Mg2Zn3S4Se (space group R3m)
functional: r2SCAN+SOC
unit-cell volume (hexagonal axes): 643.0 Å³
number of formula units Z: 3

LuNbO4 (space group Cmc21)
functional: DFT (PBEsol)
unit-cell volume (Z = 4): 310.2 Å³

K4Nb2S11 (space group Pca2_1)
functional: DFT (r2SCAN)
unit-cell volume: 1800 Å³
number of formula units Z: 4

Ge (space group Cmcm)
functional: Tersoff (force field)
unit-cell volume (8 atoms): 181.0 Å³

LaAuO2 (space group R-3m)
functional: DFT (r2SCAN)
unit-cell volume (hexagonal axes): 232.7 Å³
number of formula units Z: 3
volume per atom: 19.39 Å³

Ti2Ni4AlGa (space group P4/mmm)
functional: MS1
remark: doubtful: the cell isn't fully relaxed
unit-cell volume (8 atoms): 100.5 Å³
volume per atom: 12.57 Å³

MnRh2ZnSb (space group P4/nmm)
functional: DFT (r2SCAN)
unit-cell volume: 164.2 Å³
number of formula units Z: 2

Co4Ni3 (space group Immm)
functional: PET-OMat-S (machine-learned potential)
unit-cell volume (Z = 2): 151.4 Å³